Calculations on ZrCuLa₃S₇ (space group P6₃) with HSE06 yield a theoretical direct band gap of 2.944 eV and a hole effective mass (harmonic mean over directions) of 1.176 m_e.
With HSE06+D3, we obtain for Sn₂ZrHf₂Se₁₀ (space group P3̄m1) (-2% equibiaxial strain in (0001)) a theoretical direct band gap of 1.604 eV, a strain-induced change in total energy of 9.166 meV/atom and an avg. in-plane stress (+ = tension) of -2.973 GPa.